Simulation summary

Q: What does Boltzmann equation in r2SCAN give for monoclinic O4PtZn2 (P2/c)?
A: The share of the lattice thermal conductivity that is tunnelling between modes at 300 K by the Boltzmann equation in r2SCAN is 2.28 %, the ratio of the best direction's lattice thermal conductivity to the worst's at 300 K by the Boltzmann equation in r2SCAN is 1.54, the lattice thermal conductivity in its worst direction at 300 K by the Boltzmann equation in r2SCAN is 13.70 W/(m K), the mean width of the phonons, as a share of their frequency, at 300 K by the Boltzmann equation in r2SCAN is 1.44 % and the mean lattice thermal conductivity in r2SCAN at 300 K is 17.1 W/(m K).

Q: What does r2SCAN give for βII-lithium orthovanadate?
A: The elastic constant (C44) is 35.5 GPa, the elastic constant (C55) is 41.7 GPa and the elastic constant (C66) is 35.2 GPa.

Task: estimate the r2SCAN+rVV10 result for monoclinic GaSe (gallium(II) selenide) (C2/m) (calculated at 600 K).
Answer: frequency below which heat is carried (50%) 40 cm-1 and frequency below which heat is carried (90%) 95 cm-1

Task: estimate the r2SCAN result for CaLa3Ni8 (R3m).
Answer: shear modulus 31.7 GPa, Young's modulus 86.6 GPa, Poisson ratio 0.37, density 8.05 g/cm³, hydrostatic bulk modulus 108 GPa and universal anisotropy index 0.13

Q: What does r2SCAN give for HfZrO4 (HZO) (P2_1)?
A: The volume is 11.3 Å³/atom.

Task: estimate the r2SCAN+rVV10 result for triclinic C5H9N3S (P-1).
Answer: calculated band gap 2.73 eV

Task: estimate the r2SCAN result for Hf2NiZn3 (Pmm2).
Answer: resistivity times mean free path along worst axis 21.9 ×10⁻¹⁶ Ω m²

Q: What does vdW-DF3-opt1 give for Hf replacing Nb (Hf_Nb) in tetragonal MoNb2Zn (P4/mmm) (1/16 substitution)?
A: The density of states within about 0.4 eV of the Fermi level is 0.588 states/eV per atom.